DFT results

compound & space group & case & method & photodiode bandwidth [GHz] & quantum efficiency at 193 nm [%] & bandwidth-efficiency product [GHz] & saturation current density [A/cm²] \\
\hline
Al32O47 & P1 & wavelength: 193, thickness: 2000, diameter: 50, bias: 3, gap: HSE06, bands: semilocal & a photodiode's simulation (drift-diffusion, with HSE06's gap and AMSET on r2SCAN's bands) & 9.25 & 100 & 9.25 & 748.1 \\